DFT results

CaFe2F10 in Pc was studied in r²SCAN+U shifted to the HSE06 gap, where its refractive index at 589 nm (along c) equals 1.56, its refractive index at 589 nm (along b) equals 1.73 and its refractive index at 589 nm (perpendicular to the bc plane) equals 1.75.
C8H11Cl3CuN4O3 in P-1 was studied in r²SCAN+rVV10 shifted to the HSE06 gap, where its refractive index at 589 nm (at 40° from a) equals 1.67, its refractive index at 589 nm (at 45° from b) equals 1.82 and its refractive index at 589 nm (at 36° from c) equals 1.87.